DFT results

Q: What does r2SCAN give for a neutral Ge-on-Mg antisite defect (14-fold site) in ordered MgRh₂Sn₀.₅Ge₀.₅ (P4/mmm) (32-atom cell)?
A: The mean radial shift ⟨Δr⟩ of the defect's first neighbours (negative if inward) is -0.035 Å and the maximum atomic displacement in the host lattice is 0.131 Å.

Task: estimate the r2SCAN result for BaCaGa (P4/nmm).
Answer: site-resolved magnetic moment (Ba) 0.06 Bohr magnetons, site-resolved magnetic moment (Ca) 0.08 Bohr magnetons and site-resolved magnetic moment (Ga) 0.33 Bohr magnetons

Q: What does r2SCAN give for Ca₃PtGa₃Ge₂ (P-62m)?
A: The N(E_F) including spin-orbit coupling is 0.26 per eV per atom.

Task: estimate the r²SCAN+U result for ZnFeP₂O₇ (P2₁/c).
Answer: O 2p PDOS per atom integrated over occupied states 5.0 and oxygen 2p band centre (filled states only, valence band top at zero) -4.75 eV

Q: What does HSE06 give for a scandium–oxygen divacancy in cubic scandium oxide (remark: the host may rearrange around v_O–v_Sc(+2))?
A: The E_b for (V_O–V_Sc)²⁺ from V_O²⁺ + V_Sc⁰ (positive if bound) is 1.41 eV.

Task: estimate the r2SCAN result for BaCmF₅ (C2/c).
Answer: electric field gradient (EFG) V_zz at barium nuclei 5.90 ×10²¹ V/m², (V_xx − V_yy)/V_zz at the Ba site 0.73, unsigned quadrupole coupling constant (QCC) of Ba 33.7 MHz and highest-frequency Ba NQR line 18.3 MHz

Q: What does r2SCAN give for beta-divanadium nitride (P-31m)?
A: The V root mean square displacement (1D RMSD) at 298 K is 0.055 Å and the N root mean square displacement (1D RMSD) at 298 K is 0.057 Å.

Task: estimate the r2SCAN result for NbCo₄Cu (F-43m).
Answer: colour parameter L* 80, CIELAB red-green coordinate a* 3, yellowness (b*) 1 and C* value in CIELAB color space 3

Task: estimate the r²SCAN+rVV10 with HSE06 band edges result for a native Cd interstitial in rubidium tetrachlorocadmate (Rb₂CdCl₄) (I4/mmm) (remark: further charges may be stable).
Answer: emission FWHM at 300 K for hole capture in charge state 0 0.65 eV

Q: What does r²SCAN+rVV10 give for AuSbP₂F₁₂ (P2₁/c)?
A: The mean net atomic charge of Au from Bader analysis is 0.22 e, the mean net atomic charge of Sb from Bader analysis is 3.39 e, the mean net atomic charge of P from Bader analysis is 2.77 e and the mean net atomic charge of F from Bader analysis is -0.76 e.

Q: What does r²SCAN+rVV10 give for Ca(NH3BH3)2(BH4)2 (Aea2)?
A: The m_h* along a is 2.1 m_0, the hole effective mass along [010] is 4.9 m_0 and the c-axis hole effective mass is 6.7 m_0.

Q: What does r²SCAN+rVV10 give for Cs4Rb3NaBr8 (R-3m)?
A: The average QTAIM atomic volume of Cs is 40.4 Å3, the average QTAIM atomic volume of Rb is 29.2 Å3, the average QTAIM atomic volume of Na is 11.7 Å3 and the average QTAIM atomic volume of Br is 48.5 Å3.

Q: What does r²SCAN+rVV10 give for a neutral In monovacancy in InSiTe₃ (P-31m) (In-rich)?
A: The energy of formation with atoms fixed at their unrelaxed positions is 3.43 eV.

Task: estimate the LDA result for CdMg3O4 (R3m).
Answer: calculated bandgap 1.11 eV

Task: estimate the r2SCAN result for EuCu₂SiS₄ (I-42m).
Answer: minimum Si–S interatomic distance 2.12 Å, minimum Cu–S interatomic distance 2.37 Å and minimum Eu–S interatomic distance 2.93 Å

Q: What does LDA give for Ti2AuC (P4/nmm)?
A: The rigidity modulus is 89 GPa and the elastic modulus (E) is 234 GPa.

Task: estimate the r2SCAN result for ordered Sc₂Sn₀.₅Ge₀.₅C (P-6m2).
Answer: mean atomic volume 17.4 Å³ per atom

Q: What does HSE06 give for a Si atom occupying a B lattice site in cubic boron arsenide (F-43m)?
A: The magnetic moment (q = +1) is 0 Bohr magnetons.

Q: What does r²SCAN+rVV10 give for a hexagonal NiSb(0001)/fluorite-type PtIn₂(111) stack?
A: The shortest nearest-neighbor distance across the interface is 2.53 Å and the contact potential difference Φ(NiSb) − Φ(PtIn₂) is 0.344 eV.

Q: What does r2SCAN give for Cs3Pa2O5F2 (I4/mmm)?
A: The mean atomic volume is 20.1 Å³ per atom.

Task: estimate the r2SCAN result for NaAgCdSnS4 (I-4).
Answer: lowest Γ-point phonon frequency excluding acoustic modes (imaginary reported as negative) 40.89 1/cm, average ε_∞ 5.244 and static refractive index n(0) averaged over directions 2.290

Task: estimate the r²SCAN+rVV10 result for Ba4In2Te2S5 (P4/mbm) (at 300 K).
Answer: lattice contribution to the thermal conductivity parallel to a 1.4 W/(m K), κ_ph ∥ b 1.4 W/(m K) and lattice thermal conductivity along the c axis 1.5 W/(m K)

Task: estimate the r2SCAN result for a neutral Cu vacancy in Cu8Si (I4/mmm) (site 8h at 0.34 0.34 0, Cu-rich).
Answer: E_form 0.82 eV

Q: What does r2SCAN give for Ca₆CuAg₅ (Cmmm)?
A: The ΔE_f is -0.23 eV/atom.